At the r2SCAN+rVV10 level, the tetragonal Pt3Ge(112)/tetragonal Si3Ge(112) [diamond structure (110)] interface (remark: this method failed a lab check: work of separation) shows a work of separation W_sep of 3.29 J m-2.

At the r2SCAN+rVV10 level, the cubic SrF2(111)/trigonal CaMg2N2(0001) interface shows a work of separation W_sep of 0.369 J m-2, a shortest film–substrate distance of 2.26 angstrom and an interface dipole of -0.937 eV.

At the r2SCAN+rVV10 level, the hexagonal Ni3N(10-11)/cubic GeTe(110) interface (remark: this method failed a lab check: work of separation) shows a work of separation W_sep of 2.67 J m-2.